DFT results

| Formula | Space group | Method | Result |
|---|---|---|---|
| AuAg2Sn | P4/mmm | PET-OMat-S (machine-learned potential) | unit cell volume 77.76 Å³; number of atoms in the cell 4 |
| LaAu₂Pb₂ | I4/mmm | DFT-r2SCAN | unit cell volume 269.0 Å³; number of formula units Z 2 |
| CaZn₂In | Pmma | DFT-r2SCAN | unit cell volume 166.8 Å³; number of formula units Z 2 |
| Be₄CdTe₅ | P3m1 | DFT-r2SCAN | unit cell volume (20 atoms) 499.3 Å³ |